orthorhombic TiV2Ga (Ama2, orthorhombic) was studied in r2SCAN meta-GGA, where its single-crystal elastic constant C44 equals 80.7 GPa, its single-crystal elastic constant C55 equals 62.8 GPa and its single-crystal elastic constant C66 equals 66.4 GPa.
Within r2SCAN meta-GGA, orthorhombic Li3RuCl8 (C222, orthorhombic) is found to have a Neel temperature of 33 K, a magnetic ordering temperature in the mean-field approximation of 49 K, a T_CW of -57 K, an energy span of the magnon dispersion of 9.1 meV, a maximum spin wave speed c_max of 6.3 km s⁻¹ and a velocity of the slowest spin waves of 3.9 km s⁻¹.
Within rVV10, a sheet of monoclinic MnS6F2 (C2/m, monoclinic) (thickness 1 layer) (remark: not the ground state) is found to have a surface ionization potential (IP) of 4.98 eV.
Within r2SCAN meta-GGA, tetragonal NdNi9Si2 (I4_1/amd, tetragonal) is found to have an optical absorption per unit volume of a small spherical particle in water between 400 and 700 nm of 17 μm²/μm³ and an optical absorption per unit volume of a small spherical particle in water between 700 and 1350 nm of 3.4 μm²/μm³.
CrTeS (F-43m) was studied in r2SCAN meta-GGA, where its magnetic moment per atom equals 0.00 μB/atom.
orthorhombic CrPd4Ag (Pmmm, orthorhombic) was studied in r2SCAN meta-GGA, where its chromium electric field gradient (V_zz) equals 0.58 ×10²¹ V/m², its η of the EFG at Cr equals 0.47, its Cr quadrupolar coupling constant C_Q (absolute value) equals 2.12 MHz, its highest zero-field quadrupole resonance frequency of the Cr nuclei equals 1.10 MHz, its silver electric field gradient (V_zz) equals 1.09 ×10²¹ V/m² and its η of the EFG at Ag equals 0.18.
tetragonal SrPd2Sn2 (I4/mmm, tetragonal) was studied in r2SCAN meta-GGA, where its formation enthalpy equals -0.73 eV per atom.
orthorhombic CsSm2CuSe4 (Cmcm, orthorhombic) was studied in r²SCAN and r²SCAN+rVV10, where its frequency of the highest polar LO mode equals 214 cm⁻¹.
Within r2SCAN meta-GGA, orthorhombic La3IO8 (Cmcm, orthorhombic) is found to have an energy above the hull (EAH) of 0.0 meV/atom, an E_coh of 5.60 eV per atom, a D_calc of 6.50 g/cm3 and an energy of formation including the spin-orbit interaction of -2.613 eV per atom.
Within r²SCAN+U, orthorhombic TmVO3 (300 K) is found to have a phonon frequency at 50% of cumulative κ_lat (grain size 100 nm) of 77 cm⁻¹ and a phonon frequency at 90% of cumulative κ_lat (grain size 100 nm) of 321 cm⁻¹.
La on Ca's site in Ca4GeN4 (P21/c) (site 4e at 0.05 0.08 0.38, in the growth that favours it most) was studied in r²SCAN with HSE06 band edges, where its formation energy ΔE_f with the Fermi level at the center of the bandgap equals -0.16 eV.
Within r2SCAN meta-GGA, tetragonal YZn2Ga2 (I4/mmm, tetragonal) is found to have a formation enthalpy of -0.48 eV per atom.
triclinic ordered RuPSe0.5S0.5 (P-1, triclinic) (4/4 superlattice) was studied in mTASK, where its harmonic mean of the directional hole effective masses equals 0.582 mₑ.
Within r2SCAN meta-GGA, rhombohedral SrZr(BO3)2 (R-3, rhombohedral) is found to have a phonon free energy F_ph(50 K) of 94 meV/atom, a phonon free energy F_ph(100 K) of 92 meV/atom, a phonon free energy F_ph(200 K) of 84 meV/atom, a phonon free energy F_ph(298 K) of 69 meV/atom, a phonon free energy F_ph(600 K) of -8 meV/atom and a phonon free energy F_ph(1000 K) of -160 meV/atom.
Within HSE06 hybrid DFT, zinc-blende SiGe (F-43m) (+1.2% biaxial strain in the (110) plane) is found to have a calculated lowest direct bandgap of 2.285 eV, an energy difference ΔE with respect to the unstrained lattice of 3.782 meV/atom and a ⟨σ_∥⟩ (tension positive) of 2.322 GPa.
Within r²SCAN with hybrid band edges, amorphous La0.9Al0.1O1.5 on GaN (remark: a learned potential made the glass; this method failed a lab check: barrier for electrons) is found to have a conduction-band offset ΔE_c (La0.9Al0.1O1.5 minus GaN) of 1.804 eV.
hexagonal Sc3Pt2Ag3 (P-62m, hexagonal) was studied in r2SCAN meta-GGA, where its single-crystal elastic constant C11 equals 163 GPa, its single-crystal elastic constant C12 equals 91.6 GPa, its single-crystal elastic constant C13 equals 83.3 GPa, its single-crystal elastic constant C33 equals 121 GPa and its single-crystal elastic constant C44 equals 45.3 GPa.
Within r2SCAN meta-GGA, tetragonal Ag2CdO4 (I4_1/amd, tetragonal) is found to have a mean Bader atomic volume of silver of 14.3 Å³, a mean Bader atomic volume of cadmium of 17.9 Å³ and a mean Bader atomic volume of oxygen of 13.5 Å³.
Within r2SCAN meta-GGA, AuCu3-type LaSn3 is found to have a phonon free energy F_ph(50 K) of 13 meV/atom, a phonon free energy F_ph(100 K) of 4 meV/atom, a phonon free energy F_ph(200 K) of -31 meV/atom, a phonon free energy F_ph(298 K) of -77 meV/atom, a phonon free energy F_ph(600 K) of -265 meV/atom and a phonon free energy F_ph(1000 K) of -573 meV/atom.
Within r²SCAN+rVV10, the 2D heterostructure molybdenum sulfide selenide/WTeS is found to have an interlayer binding energy of 17.66 meV/Å², an interfacial distance of 3.348 Å and an interface dipole barrier of 0.023 eV.
orthorhombic Y6Ag5Sb (Immm, orthorhombic) was studied in r2SCAN meta-GGA, where its mean Bader atomic volume of yttrium equals 17.3 Å³, its mean Bader atomic volume of silver equals 30.4 Å³ and its mean Bader atomic volume of antimony equals 37.2 Å³.
orthorhombic ScCrO2Cl2 (Pmm2, orthorhombic) was studied in r²SCAN+U+rVV10, where its conduction-band effective mass along a equals 1.0 mₑ, its effective mass of electrons along the crystallographic c axis equals 3.1 mₑ and its electron effective mass along b equals 4.8 mₑ.
Within r²SCAN+rVV10, monoclinic Sr3TaO6 (P2_1/c, monoclinic) is found to have a formation enthalpy of -3.04 eV per atom.
hexagonal ScTaNi4Ga2 (P-6m2, hexagonal) was studied in HSE06 hybrid DFT, where its calculated band gap equals 0.00 eV.